GaRuO<sub>4</sub> in #14
functional: MACE-MPA-0 (machine-learned potential)
Voigt–Reuss–Hill shear modulus: 68.99 GPa
E<sub>VRH</sub>: 182.9 GPa
VRH Poisson's ratio: 0.326
longitudinal sound speed in the polycrystalline material: 6.642 km s⁻¹
polycrystalline shear wave velocity: 3.377 km s⁻¹
Debye temperature from elastic constants: 510.7 K

Sn<sub>2</sub>Ir<sub>2</sub>La in #11
functional: DFT (r2SCAN)
nearest-neighbour Ir–Sn distance: 2.61 Å
minimum Ir–Ir interatomic distance: 2.66 Å
nearest-neighbour La–Ir distance: 2.97 Å

Ba4Ga4SnSe12 in P-421c, at 300 K
functional: r2SCAN+rVV10
a-axis phonon thermal conductivity κ<sub>ph</sub>: 0.73 W/(m·K)
κ<sub>L</sub> along b: 0.73 W/(m·K)
κ<sub>L</sub> along c: 1.3 W/(m·K)

CNAS (NbAl<sub>3</sub>Ca<sub>3</sub>Si<sub>2</sub>O<sub>14</sub>), electron carriers
functional: r2SCAN + SOC
thermopower at 900 K for a doping level of 1e+18 cm⁻³: -802 uV/K
thermopower at 900 K for a doping level of 1e+19 cm⁻³: -604 uV/K
thermopower at 900 K for a doping level of 1e+20 cm⁻³: -405 uV/K
thermopower at 900 K for a doping level of 1e+21 cm⁻³: -204 uV/K

Ni2SbTe in P-3m1
functional: r2SCAN+rVV10
density of states at the Fermi level with spin-orbit coupling: 0.59 per eV per atom

GeSi<sub>4</sub>C<sub>2</sub> in #160, (0001) biaxial strain, ε = +1.5%
functional: DFT-PBEsol
remark: doubtful
E<sub>strain</sub>: 2.341 meV/atom

AgCuPt in #156
functional: DFT (r2SCAN)
450 nm reflectance: 57 %
550 nm reflectance: 63 %
633 nm reflectance: 66 %
650 nm reflectance: 67 %

Zr<sub>3</sub>Si in #86, for T = 300 K
functional: DFT (r2SCAN)
remark: metallic, and in good metals electrons carry most of the heat; the lattice part leaves out scattering by electrons, so may be too high
a-axis phonon thermal conductivity κ<sub>ph</sub>: 5.2 W/(m·K)
κ<sub>L</sub> along b: 5.2 W/(m·K)
κ<sub>L</sub> along c: 6.4 W/(m·K)

TiY<sub>5</sub>N<sub>6</sub> in #12
functional: DFT (r2SCAN)
nearest-neighbour Ti–N distance: 2.25 Å
nearest-neighbour Y–N distance: 2.37 Å

ReK<sub>2</sub>OBr<sub>5</sub> in #107
functional: r2SCAN+rVV10
effective mass of holes in the a–b plane: 1.4 m₀

LaSr<sub>2</sub>Te<sub>3</sub> in #164
functional: r2SCAN+rVV10
modulus of rigidity: 25.3 GPa
modulus of elasticity in tension: 63.7 GPa
lateral contraction ratio ν: 0.26
calculated density: 5.42 g/cm^3
bulk modulus −V(∂P/∂V): 43.6 GPa
universal anisotropy factor A<sub>U</sub>: 1.9

C<sub>12</sub>H<sub>12</sub>CdI<sub>2</sub>N<sub>2</sub> in #15
functional: r2SCAN+rVV10
N 2p electron count per atom (filled states): 3.5
centre of gravity of the occupied N 2p states with respect to the top of the valence band: -4.37 eV
H 1s electron count per atom (filled states): 0.7
centre of gravity of the occupied H 1s states with respect to the top of the valence band: -5.54 eV
Cd 4d electron count per atom (filled states): 10
centre of gravity of the occupied Cd 4d states with respect to the top of the valence band: -7.07 eV

CuC<sub>4</sub>N<sub>2</sub>H<sub>4</sub>Cl<sub>2</sub> in #12
functional: HSE06+D3(BJ)
remark: without LO-TO splitting
highest phonon wavenumber at q = 0 (without LO–TO splitting): 3261 cm-1

NpPd3 in Pm-3m, (110) surface, ending in 2 Pd over NpPd
functional: DFT (r2SCAN)
E<sub>vac</sub> − E<sub>F</sub>: 4.14 eV

ZnAl in R-3m
functional: DFT (r2SCAN)
modulus of the aluminum nuclear quadrupole coupling e²Qq/h: 0.951 MHz
highest NQR transition frequency for Al: 0.285 MHz

HfNb2C3 in P-3m1, Mo substituting for Nb, 1 in 8
functional: hybrid DFT (HSE06)
substitution energy E<sub>sub</sub>: 1.65 eV

ZnMg<sub>3</sub>O<sub>4</sub> in #215, for T = 300 K
functional: DFT (r2SCAN)
frequency at 50% cumulative lattice thermal conductivity for 100 nm grains: 160 cm-1
frequency at 90% cumulative lattice thermal conductivity for 100 nm grains: 304 cm-1

SrSiAs<sub>2</sub>O<sub>8</sub> in #12
functional: DFT (r2SCAN)
average volume per atom: 12.5 Å^3/atom

Gd<sub>2</sub>B<sub>5</sub> in #14
functional: DFT (r2SCAN)
average Gd Bader charge: 1.47 e
average B Bader charge: -0.59 e

TlNa<sub>3</sub>F<sub>7</sub> in #8
functional: DFT (r2SCAN)
calculated band gap including spin-orbit coupling: 0.00 eV

WOF<sub>4</sub> in #79, Ta incorporated on the W sublattice
functional: r2SCAN+rVV10 with HSE06 band edges
remark: further charges may be stable
spectral width of the emission at T = 300 K (e⁻ capture, initial q = 0): 0.83 eV

GaPO<sub>2</sub>S<sub>2</sub> in #5
functional: DFT (r2SCAN)
remark: signs depend on the cell's orientation
piezoelectric constant e<sub>14</sub>: -0.07 C/m²
piezoelectric constant e<sub>16</sub>: -0.16 C/m²
piezoelectric constant e<sub>21</sub>: 0.15 C/m²
piezoelectric constant e<sub>22</sub>: -0.05 C/m²
piezoelectric constant e<sub>23</sub>: -0.19 C/m²
piezoelectric constant e<sub>25</sub>: -0.24 C/m²

Zn<sub>5</sub>La<sub>6</sub>Ge in #65
functional: DFT (r2SCAN)
mean La Bader volume: 25.3 Å³
mean Zn Bader volume: 26.9 Å³
mean Ge Bader volume: 31.6 Å³

CdKSb in #129, Li incorporated on the Cd sublattice
functional: r2SCAN+rVV10 with HSE06 band edges
(-1/0) defect level above the top of the valence band: 0.03 eV
(-1/0) defect level below the bottom of the conduction band: 0.34 eV

Sr5P4 in Cmce, holes
functional: HSE06 + SOC
thermopower at 300 K for a doping level of 1e+18 cm⁻³: 540 uV/K
thermopower at 300 K for a doping level of 1e+19 cm⁻³: 342 uV/K
thermopower at 300 K for a doping level of 1e+20 cm⁻³: 150 uV/K
thermopower at 300 K for a doping level of 1e+21 cm⁻³: 18 uV/K

GeSi<sub>2</sub> in #141, uniaxial strain ε = -1% along [100]
functional: DFT-PBEsol
lowest zone-centre optic mode frequency (negative when imaginary): 92.16 cm-1
average lattice thermal conductivity at 300 K: 55.61 W/(m·K)
phonon thermal conductivity perpendicular to the c-axis at 300 K: 61.85 W/(m·K)
κ<sub>l</sub>,avg (300 K, no isotope scattering): 63.63 W/(m·K)

Pm-3m PrMg(100) on P-3m1 Mg3Sb2(0001)
functional: r2SCAN+rVV10 with HSE06 band edges
remark: this method failed a lab check: a barrier's change between two metals on one substrate; 4f levels left out
n-type barrier height: -0.340 eV
p-type barrier height: 0.858 eV

La<sub>6</sub>Sb<sub>2</sub>As<sub>3</sub>Se in #12
functional: r2SCAN+rVV10
occupied Sb 5p band center relative to the Fermi level: -2.02 eV
As 4s electron count per atom (filled states): 1.5
occupied As 4s band center relative to the Fermi level: -10.35 eV
As 4p electron count per atom (filled states): 3.8
occupied As 4p band center relative to the Fermi level: -2.37 eV
Se 4p electron count per atom (filled states): 4.6

AlN, W migration by the interstitial mechanism, wurtzite, charge +2, unpaired electrons: 2
functional: DFT (r2SCAN)
remark: this method missed its lab check
migration barrier in the (0 0 1) plane: 1.86 eV

ZrY<sub>3</sub>Sb<sub>4</sub> in #13, 121Sb Mössbauer spectroscopy
functional: r2SCAN+rVV10
average Mössbauer isomer shift (IS) referenced to InSb: 1.51 mm/s

AlMoSc in #74
functional: DFT (r2SCAN)
modulus of the molybdenum nuclear quadrupole coupling e²Qq/h: 4.68 MHz
highest NQR transition frequency for Mo: 1.39 MHz
principal component of the electric field gradient at the aluminum site: 3.71 ×10²¹ V/m²
quadrupole asymmetry parameter for aluminum: 0.78
modulus of the aluminum nuclear quadrupole coupling e²Qq/h: 13.1 MHz
highest NQR transition frequency for Al: 3.61 MHz

D019 MoRh3 in P63/mmc
functional: DFT (r2SCAN)
mean on-site force constant Φ<sub>ii</sub> of Mo: 196 N/m
mean on-site force constant Φ<sub>ii</sub> of Rh: 209 N/m